{"compound": "V24InBi7O72", "space_group": "C2, no. 5", "method": "r²SCAN", "net moment per formula unit [μB]": 0.00}
{"compound": "VZnNd2O6", "space_group": "P4/mmm, no. 123", "method": "HSE06", "remark": "another spin order may be lower", "net moment per formula unit [μB]": 7.0}
{"compound": "InCu4Mg", "space_group": "F-43m, no. 216", "method": "r²SCAN", "net moment per formula unit [μB]": 0.00}
{"compound": "CoTe", "space_group": "C2/m, no. 12", "method": "r²SCAN", "net moment per formula unit [μB]": 0.00}
{"compound": "Si3As2S3", "space_group": "P-1", "method": "r²SCAN+rVV10", "net moment per formula unit [μB]": 0.00}
{"compound": "Ti3Se2S4", "space_group": "C2/m, no. 12", "method": "r²SCAN", "net moment per formula unit [μB]": 0.00}
{"compound": "Pd2EuSi2", "space_group": "I4/mmm, no. 139", "method": "r²SCAN+D4", "remark": "in its own antiferromagnetic order", "net moment per formula unit [μB]": 0.00}
{"compound": "RbCa2La2BiFe2TiO12", "space_group": "P-1", "method": "r²SCAN", "remark": "the magnetic order is undecided", "net moment per formula unit [μB]": 5.00}
{"compound": "Nb2FeMg2O8", "space_group": "C2/c, no. 15", "method": "r²SCAN+U", "net moment per formula unit [μB]": 4.00}
{"compound": "Pd4PtCu3Fe", "space_group": "Fmm2, no. 42", "method": "r²SCAN", "remark": "another spin order may be lower", "net moment per formula unit [μB]": 4.40}
{"compound": "SbMnSe3", "space_group": "C2/m", "method": "rev-vdW-DF2", "net moment per formula unit [μB]": 0.00}
{"compound": "Ho2BaTe4", "space_group": "Pnma, no. 62", "method": "r²SCAN+rVV10", "remark": "4f moments left out", "net moment per formula unit [μB]": 0.00}
{"compound": "Y2V2O7", "space_group": "Fd-3m", "method": "r²SCAN", "net moment per formula unit [μB]": 2.00}
{"compound": "YLa3I2O12Cl2", "space_group": "P1, no. 1", "method": "r²SCAN", "net moment per formula unit [μB]": 0.00}
{"compound": "PtFe", "space_group": "Pm-3m, no. 221", "method": "PBEsol", "remark": "not the ground state", "net moment per formula unit [μB]": 3.38}
{"compound": "TiEuGe2", "space_group": "Cmmm, no. 65", "method": "PBE+U", "remark": "another spin order may be lower", "net moment per formula unit [μB]": 7.07}
{"compound": "Ni3Ga", "space_group": "Pm-3m", "method": "r²SCAN", "net moment per formula unit [μB]": 0.97}
{"compound": "Ce2UNpN4", "space_group": "P2/m", "method": "r²SCAN", "net moment per formula unit [μB]": 0.00}
{"compound": "Fe3LaCaO7", "space_group": "Cmm2, no. 35", "method": "PBE+U", "remark": "another spin order may be lower", "net moment per formula unit [μB]": 5.00}
{"compound": "Ga4SbAs2P", "space_group": "I-42m, no. 121", "method": "HSE06", "net moment per formula unit [μB]": 0.00}
{"compound": "V16CrO41", "space_group": "Pmm2, no. 25", "method": "r²SCAN+U+rVV10", "net moment per formula unit [μB]": 4.00}
{"compound": "GaMn2Si", "space_group": "P-31m, no. 162", "method": "r²SCAN", "net moment per formula unit [μB]": 5.8}
{"compound": "V2PaThO8", "space_group": "I-4, no. 82", "method": "r²SCAN+U", "net moment per formula unit [μB]": 3.0}
{"compound": "W3Sr", "space_group": "Pm-3n, no. 223", "method": "r²SCAN", "net moment per formula unit [μB]": 0.00}
{"compound": "Al2PtCo", "space_group": "P4/mmm, no. 123", "method": "PBEsol", "net moment per formula unit [μB]": 0.73}
{"compound": "Na2S·5H2O", "space_group": "Cmcm, no. 63", "method": "r²SCAN", "net moment per formula unit [μB]": 0.00}
{"compound": "Cs2GdYCl6", "space_group": "Fm-3m", "method": "r²SCAN", "net moment per formula unit [μB]": 0.00}
{"compound": "AlNa2O2", "space_group": "R-3m, no. 166", "method": "PBEsol", "net moment per formula unit [μB]": 0.00}
{"compound": "HgAu2As2", "space_group": "Cmcm, no. 63", "method": "r²SCAN+rVV10", "net moment per formula unit [μB]": 0.00}
{"compound": "CoV", "space_group": "P4/nmm, no. 129", "method": "MS2", "remark": "another spin order may be lower", "net moment per formula unit [μB]": 1.15}
{"compound": "Mg3Rh4Al", "space_group": "Im-3m", "method": "r²SCAN", "net moment per formula unit [μB]": 0.00}
{"compound": "TaNiAs", "space_group": "Pnma", "method": "PBEsol", "net moment per formula unit [μB]": 0.00}